{"compound": "vanadium boride VB3", "space_group": "No. 12", "system": "(001) surface plane, 5.5 Å film", "method": "PBEsol+DMFT", "electronic specific heat coefficient Cel/T [mJ/(mol K²)]": 1.812}
{"compound": "rhodium plutonium oxide Rh3PuO6", "space_group": "No. 65", "method": "DFT-r2SCAN", "energy above the hull (EAH) [meV per atom]": 72, "cohesive energy per atom [eV atom⁻¹]": 5.26, "total density of states (TDOS) at EF [per eV per atom]": 0.38, "unenhanced Sommerfeld coefficient γ [mJ/(mol K²)]": 9.0, "crystallographic density Dx [g/cm3]": 9.10, "formation energy with SOC [eV atom⁻¹]": -1.607}
{"compound": "cobalt gallium sulfide Co2Ga2S5", "space_group": "No. 194", "method": "PBEsol+DMFT", "electronic specific heat coefficient Cel/T [mJ/(mol K²)]": 59.859}
{"compound": "zirconium vanadium nitride ZrV2N", "space_group": "No. 129", "method": "PBEsol+DMFT", "electronic specific heat coefficient Cel/T [mJ/(mol K²)]": 10.856}
{"compound": "SrPd6Sn4", "space_group": "P-6m2", "method": "DFT-r2SCAN", "energy above the hull (EAH) [meV per atom]": 8, "cohesive energy per atom [eV atom⁻¹]": 4.20, "total density of states (TDOS) at EF [per eV per atom]": 0.36, "unenhanced Sommerfeld coefficient γ [mJ/(mol K²)]": 9.2, "crystallographic density Dx [g/cm3]": 9.23, "formation energy with SOC [eV atom⁻¹]": -0.614}
{"compound": "amorphous Si82Mg18 oxynitride with 15% N", "method": "r2SCAN+rVV10", "remark": "a learned potential made the glass; the cells have voids", "vibrational entropy at 300 K [k_B per atom]": 1.64, "zero-point energy per atom [meV per atom]": 101}
{"compound": "Sr3RhSn2", "space_group": "Pnma", "method": "DFT-r2SCAN", "energy above the hull (EAH) [meV per atom]": 83, "cohesive energy per atom [eV atom⁻¹]": 3.53, "total density of states (TDOS) at EF [per eV per atom]": 0.52, "unenhanced Sommerfeld coefficient γ [mJ/(mol K²)]": 7.38, "crystallographic density Dx [g/cm3]": 5.07, "formation energy with SOC [eV atom⁻¹]": -0.644}
{"compound": "IrI2F2", "space_group": "No. 65", "method": "r2SCAN+rVV10", "energy above the hull (EAH) [meV per atom]": 0.0, "cohesive energy per atom [eV atom⁻¹]": 3.42, "total density of states (TDOS) at EF [per eV per atom]": 0.26, "unenhanced Sommerfeld coefficient γ [mJ/(mol K²)]": 3.10, "crystallographic density Dx [g/cm3]": 8.04, "formation energy with SOC [eV atom⁻¹]": -0.963}
{"compound": "inverse Heusler Fe2RhSi", "method": "DFT-r2SCAN", "energy above the hull (EAH) [meV per atom]": 59, "cohesive energy per atom [eV atom⁻¹]": 5.27, "total density of states (TDOS) at EF [per eV per atom]": 0.37, "unenhanced Sommerfeld coefficient γ [mJ/(mol K²)]": 3.52, "crystallographic density Dx [g/cm3]": 8.39}
{"compound": "calcium plutonium hydride Ca4PuH10", "space_group": "No. 166", "method": "DFT-r2SCAN", "energy above the hull (EAH) [meV per atom]": 23, "cohesive energy per atom [eV atom⁻¹]": 2.97, "total density of states (TDOS) at EF [per eV per atom]": 0.04, "unenhanced Sommerfeld coefficient γ [mJ/(mol K²)]": 1.3, "crystallographic density Dx [g/cm3]": 3.51, "formation energy with SOC [eV atom⁻¹]": -0.639}
{"compound": "BaTeS3", "space_group": "No. 62", "method": "r2SCAN+rVV10", "density at 300 K [g/cm3]": 4.17, "B_static [GPa]": 31, "inverse compressibility at 0 K [GPa]": 30, "inverse compressibility at 300 K [GPa]": 28, "Cp(300 K) [J/(mol K)]": 119.5, "gravimetric heat capacity (T = 300 K) [J/g·K]": 0.331}
{"compound": "intermetallic Cu3Au2Zn6", "space_group": "No. 44", "method": "DFT-r2SCAN", "energy above the hull (EAH) [meV per atom]": 65, "cohesive energy per atom [eV atom⁻¹]": 2.58, "total density of states (TDOS) at EF [per eV per atom]": 0.23, "unenhanced Sommerfeld coefficient γ [mJ/(mol K²)]": 5.9, "crystallographic density Dx [g/cm3]": 10.33, "formation energy with SOC [eV atom⁻¹]": -0.102}
{"compound": "ZrOSe", "space_group": "No. 129", "method": "PET-OMAD-S (machine-learned potential)", "softest optical mode frequency at q = 0 (negative if unstable) [1/cm]": 144.9, "average linear thermal expansion coefficient at 300 K [10⁻⁶/K]": 8.327, "α⊥c(300 K) [10⁻⁶/K]": 6.771, "c-axis coefficient of thermal expansion (CTE) at 300 K [10⁻⁶/K]": 11.44, "mean Gruneisen parameter ⟨γ⟩ (300 K)": 1.579, "constant-pressure heat capacity (Cp) at 300 K [J/(mol K)]": 64.83}
{"compound": "V3Co2PN", "space_group": "P4/mmm", "method": "r2SCAN, harmonic, at constant volume", "molar heat capacity at constant volume at 298 K (harmonic, r²SCAN) [J/(mol K)]": 149.8}
{"compound": "intermetallic Ni3AuSn2", "space_group": "No. 194", "method": "PBEsol+DMFT", "electronic specific heat coefficient Cel/T [mJ/(mol K²)]": 14.004}
{"compound": "intermetallic Mn2Pd5Pt2", "space_group": "No. 2", "method": "DFT-r2SCAN", "energy above the hull (EAH) [meV per atom]": 30, "cohesive energy per atom [eV atom⁻¹]": 4.60, "total density of states (TDOS) at EF [per eV per atom]": 0.81, "unenhanced Sommerfeld coefficient γ [mJ/(mol K²)]": 17.10, "crystallographic density Dx [g/cm3]": 12.77, "formation energy with SOC [eV atom⁻¹]": -0.337}
{"compound": "YGaSi2O7", "space_group": "No. 5", "method": "DFT-r2SCAN", "average linear thermal expansion coefficient at 300 K [10⁻⁶/K]": 3.782, "mean Gruneisen parameter ⟨γ⟩ (300 K)": 0.726, "constant-pressure heat capacity (Cp) at 300 K [J/(mol K)]": 183.8, "S_298.15 [J/(mol K)]": 169.9}
{"compound": "ordered CdSe0.8S0.2", "space_group": "No. 156", "method": "r2SCAN+rVV10", "vibrational entropy S_vib at T = 50 K [J/(mol K)]": 17.2, "vibrational entropy S_vib at T = 100 K [J/(mol K)]": 37.0, "vibrational entropy S_vib at T = 200 K [J/(mol K)]": 65.8, "vibrational entropy S_vib at T = 298 K [J/(mol K)]": 84.4, "vibrational entropy S_vib at T = 600 K [J/(mol K)]": 118.4, "vibrational entropy S_vib at T = 1000 K [J/(mol K)]": 143.8}
{"compound": "intermetallic NbCu2", "space_group": "No. 139", "method": "PBEsol+DMFT", "electronic specific heat coefficient Cel/T [mJ/(mol K²)]": 5.625}
{"compound": "silver cadmium gallium selenide AgCd2GaSe4", "space_group": "No. 121", "method": "r2SCAN+rVV10", "vibrational entropy S_vib at T = 50 K [J/(mol K)]": 67.2, "vibrational entropy S_vib at T = 100 K [J/(mol K)]": 146.4, "vibrational entropy S_vib at T = 200 K [J/(mol K)]": 261.6, "vibrational entropy S_vib at T = 298 K [J/(mol K)]": 336.0, "vibrational entropy S_vib at T = 600 K [J/(mol K)]": 472.8, "vibrational entropy S_vib at T = 1000 K [J/(mol K)]": 573.6}
{"compound": "lanthanum tantalum oxide LaTaO4", "space_group": "No. 13", "method": "DFT-PBEsol", "softest optical mode frequency at q = 0 (negative if unstable) [1/cm]": 104.1, "average linear thermal expansion coefficient at 300 K [10⁻⁶/K]": 7.014, "mean Gruneisen parameter ⟨γ⟩ (300 K)": 1.268, "constant-pressure heat capacity (Cp) at 300 K [J/(mol K)]": 118.02, "S_298.15 [J/(mol K)]": 126.30, "measured": "LaTaO4 (layered perovskite): linear thermal expansion coefficient 5.33 10⁻⁶/K (dilatometry)"}
{"compound": "Sc8Ge3Te4Se", "space_group": "R-3m", "method": "DFT-r2SCAN", "energy above the hull (EAH) [meV per atom]": 0.0, "cohesive energy per atom [eV atom⁻¹]": 4.78, "total density of states (TDOS) at EF [per eV per atom]": 0.32, "unenhanced Sommerfeld coefficient γ [mJ/(mol K²)]": 12.2, "crystallographic density Dx [g/cm3]": 5.21, "formation energy with SOC [eV atom⁻¹]": -1.307}
{"compound": "zirconium niobium germanide ZrNbGe", "space_group": "No. 139", "method": "PBEsol+DMFT", "electronic specific heat coefficient Cel/T [mJ/(mol K²)]": 3.705}
{"compound": "intermetallic LaYPdPt", "space_group": "No. 38", "method": "DFT-r2SCAN", "energy above the hull (EAH) [meV per atom]": 20, "cohesive energy per atom [eV atom⁻¹]": 5.55, "total density of states (TDOS) at EF [per eV per atom]": 0.63, "unenhanced Sommerfeld coefficient γ [mJ/(mol K²)]": 5.96, "crystallographic density Dx [g/cm3]": 9.25, "formation energy with SOC [eV atom⁻¹]": -1.070}